Computed values

We ran r2SCAN+rVV10 on W₂C(101)/ScPdSb(110) (remark: this method failed a lab check: work of separation) and found that its work of separation is 2.98 J/m².

We ran r2SCAN+rVV10 on K₂HgBr₂Cl₂ in Pbam and found that its mean Bader charge (K) is 0.85 e, its mean Bader charge (Hg) is 0.86 e, its mean Bader charge (Br) is -0.61 e and its mean Bader charge (Cl) is -0.67 e.

We ran r2SCAN on Nb₂Zn₃Ga₃ in Pmmm and found that its nearest neighbours (Zn–Ga) is 2.72 Å and its nearest neighbours (Nb–Ga) is 2.75 Å.

When CsLiPtCl₆ in P312 is calculated with r2SCAN + SOC, the valence spin splitting is 130 meV and the conduction spin splitting is 24 meV.

When an Y–H defect pair (Y_Al–Hᵢ) in wurtzite AlN in P6₃mc is calculated with HSE06, the net spin moment (charge +1) is 0 μB and the net spin moment (charge -1) is 0 μB.

When the (210) surface of AlNb3O9 in Pmc21 is calculated with r2SCAN, the surface energy is 0.66 J/m².

When Rb₂LiNbSe₄ in Fddd is calculated with r2SCAN+rVV10, the mean Bader charge (Rb) is 0.83 e, the mean Bader charge (Li) is 0.86 e, the mean Bader charge (Nb) is 1.67 e and the mean Bader charge (Se) is -1.05 e.

We ran r2SCAN on the Ta 4f photoelectron line of monoclinic Ta₆S (reference: tantalum, in space group 229) and found that its binding energy from the Fermi level is 22.31 eV, its binding energy shift is 0.71 eV, its initial state part of the shift is 0.64 eV and its screening part of the shift is 0.07 eV.

When Sc₃MnRh₄ in R3̄m is calculated with r2SCAN, the interband ε2 (3 eV) is 9.3 and the interband ε2 (5 eV) is 14.

We ran r2SCAN on Sr₃MgGe₂(011) in Ibam (Ge termination above Sr) and found that its surface energy is 0.60 J/m².

When CaB3O5(OH) in Pna21 is calculated with r2SCAN, the refractive indices for light polarised (along a) is 1.659, the refractive indices for light polarised (along b) is 1.634 and the refractive indices for light polarised (along c) is 1.622. Experiment gives CaB3O5(OH) (phase not stated) a refractive index of 1.608 (at 589 nm, least principal value) and a refractive index of 1.637 (at 589 nm, middle principal value).

We ran HSE06 on Na₃AlP₃O₉N in P2₁3 and found that its calculated least direct gap is 6.94 eV and its calculated band gap with spin-orbit coupling is 6.92 eV.

When Fr₂PdCl₆ in Fm3̄m is calculated with r2SCAN + SOC, the r2SCAN gap with the coupling is 1.59 eV.

When Cd(NH₃)₂S in C2/c is calculated with r2SCAN+rVV10, the energy above hull is 38 meV/atom, the cohesive energy is 3.21 eV/atom and the density is 2.95 g/cm³.

When Co₃Sn₂S₂(101̄1) in R3̄m (half a plane of CoSn termination above S) is calculated with r2SCAN, the outer atoms move out from slab middle (Sn) is -0.09 Å and the outer atoms move out from slab middle (Co) is -0.20 Å.

When ordered Zr₂.₅Ti₂.₅Sn₃ in Amm2 is calculated with r2SCAN, the electrons per atom (filled shells, Zr 4d) is 3.1, the band centre from the Fermi level (filled shells, Zr 4d) is -1.74 eV, the electrons per atom (filled shells, Ti 3d) is 2.9, the band centre from the Fermi level (filled shells, Ti 3d) is -1.32 eV, the electrons per atom (filled shells, Sn 5s) is 1.3 and the band centre from the Fermi level (filled shells, Sn 5s) is -8.06 eV.

We ran LDA on ordered AlP₀.₂₅As₀.₂₅Sb₀.₅ in I4̄2m and found that its volume is 24.6 Å³ per atom.

We ran r2SCAN+rVV10 on Sn(110)/Sb₂TeSe₂(0001) (remark: this method failed a lab check: work of separation) and found that its work of separation is 0.38 J/m².

We ran the study of a defect in HSE06 (with r2SCAN+rVV10's lattice and size correction) on Br incorporated on the Te sublattice (Br_Te) in ZnBeTe₂ in P4̄m2 and found that its defect's donor level by HSE06, below the conduction-band bottom is 0.59 eV, its defect's acceptor level by HSE06, above the valence-band top is 1.91 eV and its defect's deepest level by HSE06, from the nearer band edge is 0.59 eV.

When MgIn₁₁ in P4/mmm is calculated with r2SCAN, the mean Bader basin volume (Mg) is 8.6 Å³ and the mean Bader basin volume (In) is 27.2 Å³.

When TaTiMoPd in P4mm (+3% shear strain between [100] and [001]) is calculated with PBEsol+DMFT, the largest lasting moment of a d shell in the paramagnet is 0.108 μB, the largest instantaneous moment of a d shell is 1.699 μB and the mass enhancement of the quasiparticles is 1.083.

When Na₂Zn(OH)₄(010) in P2₁/c (H termination above Na, H (out of OH₂), O, OH (out of OH₂) and OH) is calculated with r2SCAN, the outer atoms move out from slab middle (H) is -0.08 Å.

When Y₄InN₅ in R3̄m is calculated with r2SCAN, the density is 6.31 g/cm³, the energy above competing phases is 33 meV/atom and the cohesive energy is 5.84 eV/atom.

We ran r2SCAN on Zr4NiP in P4/mcc and found that its colour CIELAB (L*) is 80, its colour CIELAB (a*) is -1, its colour CIELAB (b*) is 5 and its colour CIELAB (C*) is 5.

When TlCo₂PtO₆(001) in Cmcm is calculated with r2SCAN, the work function is 4.81 eV.

When BiVO₄ in Pnna is calculated with r2SCAN, the mean Bader basin volume (Bi) is 18.9 Å³, the mean Bader basin volume (V) is 6.7 Å³ and the mean Bader basin volume (O) is 13.1 Å³.

When Rb₂MnBr₄ in Fmmm (+2% strain applied along the [001] axis) is calculated with revTPSS, the net moment is 0.00 μB per atom.

When the (010) surface of ZnGe2(NH3)2(CH3)2S4 in I212121 is calculated with r2SCAN, the surface energy is 0.17 J/m².

We ran r2SCAN+U on buetschliite-type K₂Mn(SeO₃)₂ (at a temperature of 300 K) and found that its cubic forces at classical thermal displacements percent of harmonic is 17, its four phonon percent of heat carrying phonons scattering is 36 and its tunnelling percent of conductivity is 25.

We ran r2SCAN+rVV10 on P63/mmc Nb2AlC(0001) on I4/mmm HfH2(101) and found that its work of separation is 3.84 J/m², its shortest distance across is 1.97 Å and its contact potential is 1.11 eV.

We ran DD-RSH-CAM on Cl incorporated on the O sublattice (Cl_O) in Bi(HSeO₃)(SeO₃) in Cc (4a position with (x, y, z) = (0.24, 0.23, 0.13)) and found that its transition level above valence band (+1/0) is 3.16 eV, its transition level below conduction band (+1/0) is 3.02 eV, its transition level above valence band (0/-1) is 3.48 eV and its transition level below conduction band (0/-1) is 2.70 eV.

When Ca₂Pd₄Ge₃Sb in P4̄m2 is calculated with r2SCAN, the resistivity times mean free path along worst axis is 49.1 ×10⁻¹⁶ Ω m².